We ran r2SCAN+rVV10 on KNp2Cl8 in P-1 and found that its magnetisation is 0.29 T and its spin polarisation at Fermi level is 100 %. When ZnPuF6·3H2O in No. 2 is calculated with r2SCAN+U, the magnetisation is 0.28 T. We ran r2SCAN on Hf3Co2Ir in No. 65 and found that its magnetisation is 0.32 T and its spin polarisation at Fermi level is 53 %. When ScFe2Si2 in No. 139 is calculated with r2SCAN, the magnetisation is 0.79 T and the spin polarisation at Fermi level is 7 %. We ran r2SCAN+U on Ag3UCl2F6 in No. 12 and found that its magnetisation is 0.049 T. We ran r2SCAN on Fe3CoGa in No. 8 and found that its magnetisation is 1.86 T and its spin polarisation at Fermi level is -26 %. We ran r2SCAN on Ag2MnV2Se6 in No. 12 and found that its magnetisation is 0.32 T and its spin polarisation at Fermi level is 100 %. When CuCrO3 in No. 2 is calculated with r2SCAN+U, the magnetisation is 0.23 T. When Hf6CrBi2 in No. 189 is calculated with r2SCAN, the magnetisation is 0.15 T and the spin polarisation at Fermi level is 19 %. When BiCu2RuO6 in C2/c is calculated with r2SCAN+U, the magnetisation is 0.091 T. When ZnNi2IrO6 in No. 146 is calculated with r2SCAN+U, the magnetisation is 0.11 T. We ran r2SCAN on Ce3Al in P21/m and found that its magnetisation is 0.32 T and its spin polarisation at Fermi level is 38 %. When Na3RhTi2S6 in No. 12 is calculated with r2SCAN, the magnetisation is 0.11 T. We ran r2SCAN+U on YBi2MnO6 in No. 1 and found that its magnetisation is 0.32 T. When ordered Ba1.5Sr1.5Ga2 in No. 38 is calculated with r2SCAN, the magnetisation is 0.006 T and the spin polarisation at Fermi level is 14 %. We ran r2SCAN+rVV10 on RbCaPuCl6 in P-31c and found that its magnetisation is 0.20 T. When MnFe4Pd15 in No. 123 is calculated with r2SCAN, the magnetisation is 0.91 T and the spin polarisation at Fermi level is -48 %. When Mo3Fe2N in P4132 is calculated with r2SCAN, the magnetisation is 0.77 T and the spin polarisation at Fermi level is -46 %. When Y(CO3)2 in No. 122 is calculated with r2SCAN, the magnetisation is 0.11 T and the spin polarisation at Fermi level is -100 %. When TlPb2PuBr8 in No. 10 is calculated with r2SCAN+U, the magnetisation is 0.13 T. We ran r2SCAN+U on Mg2UMoO6 in No. 146 and found that its magnetisation is 0.39 T. When RbAmS4 in No. 125 is calculated with r2SCAN+rVV10, the magnetisation is 0.47 T and the spin polarisation at Fermi level is 100 %. We ran r2SCAN+U on Rb3VF6 in No. 2 and found that its magnetisation is 0.13 T. We ran r2SCAN+U+rVV10 on MnFeI4 in No. 112 and found that its magnetisation is 0.051 T.